DFT results

intermetallic Sr$_{2}$Rh$_{2}$Cu$_{15}$ (space group R$\bar{3}$m, No. 166) by r2SCAN meta-GGA → real part of the dielectric function at 633 nm -7.6, imaginary relative permittivity (2nk) at 633 nm 19
AsB$_{2}$GeTa$_{4}$ (space group P$\bar{6}$m2, No. 187) by r2SCAN meta-GGA → real part of the dielectric function at 633 nm 4.8, imaginary relative permittivity (2nk) at 633 nm 20
intermetallic PdInGa$_{3}$ (space group P2$_{1}$/m, No. 11) by r2SCAN meta-GGA → real part of the dielectric function at 633 nm -21, imaginary relative permittivity (2nk) at 633 nm 33
ScAu2Al2 (space group P4/nmm) by r2SCAN meta-GGA → real part of the dielectric function at 633 nm -0.67, imaginary relative permittivity (2nk) at 633 nm 15
calcium palladium nitride (Ca$_{4}$PdN) (space group C2/c, No. 15) by r2SCAN meta-GGA → real part of the dielectric function at 633 nm -1.8, imaginary relative permittivity (2nk) at 633 nm 5.3
lanthanum yttrium telluride (LaY$_{5}$Te$_{6}$) (space group C2/m, No. 12) by r²SCAN+rVV10 → real part of the dielectric function at 633 nm -1.9, imaginary relative permittivity (2nk) at 633 nm 3.3
AsO$_{6}$PtSr (space group P312, No. 149) by r2SCAN meta-GGA → real part of the dielectric function at 633 nm 3.1, imaginary relative permittivity (2nk) at 633 nm 1.3
intermetallic Y$_{2}$RuAl$_{3}$ (space group P6$_{3}$/mmc, No. 194) by r2SCAN meta-GGA → real part of the dielectric function at 633 nm 2.0, imaginary relative permittivity (2nk) at 633 nm 22
AgZn4Al (space group C2/c) by r2SCAN meta-GGA → real part of the dielectric function at 633 nm -18, imaginary relative permittivity (2nk) at 633 nm 40
Mg2CuAu9 (space group P4/mmm) by r2SCAN meta-GGA → real part of the dielectric function at 633 nm -11, imaginary relative permittivity (2nk) at 633 nm 4.0
intermetallic ScTaFeRu (space group P4mm, No. 99) by r2SCAN meta-GGA → real part of the dielectric function at 633 nm 9.5, imaginary relative permittivity (2nk) at 633 nm 23
NiPdPt4 (space group P4/mmm) by r2SCAN meta-GGA → real part of the dielectric function at 633 nm -20, imaginary relative permittivity (2nk) at 633 nm 21